{"compound": "Co2Pd2Si3Ge", "space_group": "Pm", "method": "PBEsol", "remark": "doubtful: it includes the strain energy of another functional's geometry", "formation energy from the elements [eV atom⁻¹]": -0.50}